Calculated properties

Within r2SCAN, Pd4Ni (space group I4/mmm) is found to have a unit cell volume of 141.6 Å³, a number of formula units Z of 2 and a volume per atom of 14.16 Å³.